Simulation summary

## Mn1 Se4 V2 (No. 12), calculated at 300 K
r²SCAN results
upper cut-off frequency enclosing 50% of the integrated spectral thermal conductivity κ(ω) for 100 nm grains: 77 cm-1
upper cut-off frequency enclosing 90% of the integrated spectral thermal conductivity κ(ω) for 100 nm grains: 140 cm-1

## Ga2 O6 Sn1 Sr1 (No. 148), calculated at 300 K
r²SCAN results
upper cut-off frequency enclosing 50% of the integrated spectral thermal conductivity κ(ω) for 100 nm grains: 77 cm-1
upper cut-off frequency enclosing 90% of the integrated spectral thermal conductivity κ(ω) for 100 nm grains: 230 cm-1

## Au1 Co1 S2 (No. 166), calculated at 600 K
r²SCAN results
upper cut-off frequency enclosing 50% of the integrated spectral thermal conductivity κ(ω) for 100 nm grains: 146 cm-1
upper cut-off frequency enclosing 90% of the integrated spectral thermal conductivity κ(ω) for 100 nm grains: 252 cm-1

## Cd1 Mg1 S1 Se1 (No. 160), calculated at 300 K
r2SCAN+rVV10 results
upper cut-off frequency enclosing 50% of the integrated spectral thermal conductivity κ(ω) for 100 nm grains: 77 cm-1
upper cut-off frequency enclosing 90% of the integrated spectral thermal conductivity κ(ω) for 100 nm grains: 167 cm-1